First-principles data

HSE06 predicts that Rb3Mn2Cl8 [C2/m] has a sizes of the largest moments within atomic spheres (Mn) of 4.05 μB.
HSE06 gives Na4Cu(P3O9)2·4H2O [P-1] a sizes of the largest moments within atomic spheres (Cu) of 0.81 μB.
HSE06 predicts that CsNa2Cu2Cl6 [P-1] has a sizes of the largest moments within atomic spheres (Cu) of 0.37 μB.
HSE06 predicts that YNi4Au3O12 [Im-3] has a sizes of the largest moments within atomic spheres (Ni) of 1.22 μB.